Co3Ir3MoTi (P-4m2); PBEsol; unit cell volume: 101.9 Å³; number of formula units Z: 1; volume per atom: 12.74 Å³
TeSeO4 (P-4); r2SCAN; volume of the unit cell (Z = 4): 379.0 Å³
AuBa2P (Cmcm); r2SCAN+rVV10; cell volume V (16 atoms): 561.0 Å³; volume per atom: 35.06 Å³
BiCa4Se2I (I4/mmm); LDA; volume of the conventional unit cell: 452.2 Å³; number of formula units Z: 2